Compound	Space group	Method	Result
InAgNi	#63	DFT (r2SCAN)	wavelength at the reflectance minimum 580 nm; reflectivity at the dip wavelength 47 %
Tl4Zn3F10	I4/mmm	DFT (r2SCAN)	occupation n_6s per Tl atom 1.9; centroid of the occupied Tl 6s PDOS (E_VBM = 0) -2.02 eV; occupation n_6p per Tl atom 0.5; centroid of the occupied Tl 6p PDOS (E_VBM = 0) -3.32 eV; occupation n_3d per Zn atom 10; centroid of the occupied Zn 3d PDOS (E_VBM = 0) -3.83 eV
RbHgI	P4/nmm	r2SCAN+rVV10 shifted to the HSE06 gap	index of refraction at 589 nm for light polarized perpendicular to the c-axis 2.38; RI at 589 nm (along c) 2.25
NbSbO₅	#63	hybrid DFT (HSE06)	computed bandgap energy 4.10 eV